Na2UO4 (sodium monouranate) [Cmmm]
functional: r²SCAN
energy separation between the two highest valence bands: 0.58 eV

Bi2SrBa3S [Immm]
functional: r2SCAN+rVV10
energy separation between the two highest valence bands: 0.00 eV

TaLi2NaO4 [I-42m]
functional: r²SCAN
energy separation between the two highest valence bands: 0.03 eV

Rb5CsCl6 [C2/m]
functional: r2SCAN+rVV10
energy separation between the two highest valence bands: 0.00 eV

C10H8O2 [P-1]
functional: r2SCAN+rVV10
energy separation between the two highest valence bands: 0.00 eV

C13H7F6N5 [C2/c]
functional: r2SCAN+rVV10
energy separation between the two highest valence bands: 0.00 eV

wülfingite (zinc hydroxide)
functional: r²SCAN
energy separation between the two highest valence bands: 0.03 eV

AlCd2AgTe4 [I-42m]
functional: r2SCAN+rVV10
energy separation between the two highest valence bands: 0.04 eV

GaK2RbAs2 [Ibam]
functional: r2SCAN+rVV10
energy separation between the two highest valence bands: 0.03 eV

CsYBeTe3 [Cmcm]
functional: r2SCAN+rVV10
energy separation between the two highest valence bands: 0.09 eV

SnPbMg2Cs4 [Amm2]
functional: r²SCAN
energy separation between the two highest valence bands: 0.11 eV

MgNa2I2Br2 [Cmmm]
functional: r2SCAN+rVV10
energy separation between the two highest valence bands: 0.00 eV

Na3TaF8 (sodium octafluorotantalate) [C2/c]
functional: r²SCAN
energy separation between the two highest valence bands: 0.00 eV

Na2CsBS3 [Pmmn]
functional: r2SCAN+rVV10
energy separation between the two highest valence bands: 0.00 eV

CsLiAgCl3 [Cmcm]
functional: r2SCAN+rVV10
energy separation between the two highest valence bands: 0.00 eV

cuspidine-type Ga2Nd4O9
functional: r²SCAN
energy separation between the two highest valence bands: 0.00 eV

SbO2H5Cl6 [C2/c]
functional: r2SCAN+rVV10
energy separation between the two highest valence bands: 0.01 eV

Li4HP5O15 [P-1]
functional: r²SCAN
energy separation between the two highest valence bands: 0.00 eV

TaTlS4 [C2/c]
functional: r2SCAN+rVV10
energy separation between the two highest valence bands: 0.05 eV

hexagonal rubidium antimonide [P63/mmc]
functional: r2SCAN+rVV10
energy separation between the two highest valence bands: 0.00 eV

SbBr3 [Pnma]
functional: r2SCAN+rVV10
energy separation between the two highest valence bands: 0.00 eV

Tl3Tb2SbSe6 [C2/m]
functional: r2SCAN+rVV10
energy separation between the two highest valence bands: 0.81 eV

C10H14LiN5O3 [P-1]
functional: r2SCAN+rVV10
energy separation between the two highest valence bands: 0.00 eV

AlBaIO6 [P312]
functional: r²SCAN
energy separation between the two highest valence bands: 0.02 eV